Within r2SCAN+rVV10, NaSrLaBr6 (space group P3) is found to have a unit-cell volume (Z = 1) of 258.5 Å³.

Within r2SCAN+rVV10, B4As2Cl4 (space group Fdd2, no. 43) is found to have a cell volume (Z = 8) of 1810 Å³.

Within DFT (PBE), W2As3 (space group C2/m, no. 12) is found to have a cell volume V of 355.0 Å³, a number of formula units Z of 4 and a volume per atom of 17.75 Å³.

Within PET-OMAD-S (machine-learned potential), Cd4LaZn (space group Pmma) is found to have a unit cell volume (Z = 2) of 269.4 Å³.

PtRh2 (space group Immm, no. 71) was studied in DFT (r2SCAN), where its volume of the conventional unit cell equals 85.44 Å³, its number of formula units Z equals 2 and its volume per atom equals 14.24 Å³.

Pt6ZrGd (space group P63/mmc, no. 194) was studied in PBE+U, where its unit cell volume equals 276.0 Å³ and its number of formula units Z equals 2.

Sc3Cu8In (space group P3m1) was studied in DFT (r2SCAN), where its conventional cell volume equals 175.4 Å³ and its number of formula units Z equals 1.

Na2RbBN2 (space group I4/mmm, no. 139) was studied in DFT (r2SCAN), where its cell volume V (12 atoms) equals 187.9 Å³.

Nb4Co3Ir5 (space group P2/m) was studied in PET-OMat-S (machine-learned potential), where its cell volume V equals 178.5 Å³ and its number of atoms in the cell equals 12.

Cd2MgTe3 (space group Cc, no. 9) was studied in PET-OMat-S (machine-learned potential), where its unit cell volume equals 856.9 Å³, its number of atoms in the cell equals 24 and its volume per atom equals 35.70 Å³.

Within MACE-MPA-0 (machine-learned potential), FeMn (space group P-3m1, no. 164) is found to have a unit cell volume (4 atoms) of 42.05 Å³ and a volume per atom of 10.51 Å³.

Mn4KAsS3 (space group Cmmm, no. 65) was studied in DFT (r2SCAN), where its unit cell volume equals 799.2 Å³ and its number of atoms in the cell equals 36.